r2SCAN meta-GGA run on orthorhombic WNa3O3N in Pmn21 finished: cell volume V = 252.2 Å³, number of formula units Z = 2
r2SCAN meta-GGA run on trigonal Sc2O2Te in P-3m1 finished: conventional cell volume = 79.93 Å³, number of atoms in the cell = 5
DFT (PBEsol) run on orthorhombic BiCa4AsO in Cmcm finished: cell volume = 675.0 Å³, number of formula units Z = 4, volume per atom = 24.11 Å³
HSE06 hybrid DFT run on tetragonal Sc2Ba2O5 in P4/mmm finished: conventional cell volume (Z = 1) = 141.1 Å³, volume per atom = 15.67 Å³